Calculated properties

r2SCAN+D3(BJ) predicts that Th3P4-type trihafnium tetranitride has a volume of the unit cell (Z = 4) of 298.4 Å³ and a volume per atom of 10.66 Å³.